- Sc2Au3In (space group P-3m1): r2SCAN unit cell volume (Z = 2) 232.1 Å³
- NbP (space group P-6m2): PBE unit cell volume (2 atoms) 32.03 Å³
- HfZr5N6 (space group C2/m): r2SCAN conventional cell volume (Z = 2) 287.5 Å³, volume per atom 11.98 Å³
- TiTaRu2 (space group Fm-3m): PBEsol unit-cell volume (16 atoms) 236.9 Å³, volume per atom 14.81 Å³
- Hg2Br (space group C2/m): r²SCAN+rVV10 cell volume V (Z = 4) 377.8 Å³
- HfZrMo3Cr (space group R3m): r²SCAN-L cell volume V (hexagonal axes) 312.4 Å³, number of atoms in the cell 18, volume per atom 17.36 Å³
- AgSbSeS (space group P-1): r²SCAN+rVV10 volume of the unit cell 190.1 Å³, number of formula units Z 2, volume per atom 23.76 Å³
- Ca3Zn (space group Pm-3m): LDA cell volume V (Z = 1) 121.2 Å³
- GePb5C2 (space group P3m1): LDA cell volume (8 atoms) 189.5 Å³, volume per atom 23.69 Å³
- MgV4Se8 (space group C2/m): r2SCAN cell volume (Z = 2) 550.9 Å³, volume per atom 21.19 Å³
- SnN2 (space group Pa-3): r2SCAN unit cell volume 131.6 Å³, number of formula units Z 4, volume per atom 10.97 Å³
- orthorhombic perovskite LaTmO3: r2SCAN unit cell volume 294.4 Å³, number of formula units Z 4
- Cu4In3Bi (space group C2/m): r2SCAN cell volume V 613.4 Å³, number of formula units Z 4
- Cu4ZnCdGe2Se8 (space group Amm2): r2SCAN cell volume 718.7 Å³, number of atoms in the cell 32
- Ni3Pt (space group P63/mmc): PET-OMat-S (machine-learned potential) conventional cell volume (Z = 2) 97.01 Å³
- Ti3Mo3RhCu (space group R3): r2SCAN unit-cell volume (hexagonal axes) 361.1 Å³, number of formula units Z 3
- FePtNi2 (space group P4mm): EAM (force field) unit cell volume (Z = 1) 46.95 Å³
- WIr7 (space group Fm-3m): PET-OMat-S (machine-learned potential) unit-cell volume (32 atoms) 468.7 Å³, volume per atom 14.65 Å³
- LaPd2Au (space group Pmma): MACE-MPA-0 (machine-learned potential) cell volume 168.5 Å³, number of formula units Z 2
- CaMoSe4 (space group I41/a): HSE06 unit cell volume 672.5 Å³, number of formula units Z 4, volume per atom 28.02 Å³
- ScAlO3 (space group Pm-3m): r2SCAN unit cell volume (5 atoms) 47.00 Å³
- Mg3Cu2Tl (space group P4/mmm): TM (remark: doubtful: the cell isn't fully relaxed) unit cell volume 106.5 Å³, number of atoms in the cell 6
- Hf2N2S (space group P63/mmc): revPBE unit cell volume 146.0 Å³, number of atoms in the cell 10, volume per atom 14.60 Å³
- MgAlSb (space group Cm): r²SCAN+rVV10 unit cell volume (150 atoms) 3704 Å³, volume per atom 24.69 Å³